We ran r²SCAN+U+rVV10 on triclinic Tl₂Ni(H₂P₂O₇)₂·2H₂O [P1̄, #2] (remark: the magnetic order is undecided) and found that its M_tot is 2.00 μB per formula unit.
When hexagonal AlGa₆Zn₃Ge₃N₁₃ [P6₃, #173] is calculated with r²SCAN, the total magnetic moment per formula unit is 0.00 μB.
When monoclinic Pd₂KRb₃As₂ [Pm, #6] is calculated with r²SCAN+rVV10, the net magnetic moment is 1.05 μB/formula unit.
We ran rev-vdW-DF2 on cubic Cs₄IBr₃ [Im3̄m, #229] and found that its magnetic moment per formula unit is 0.00 μB.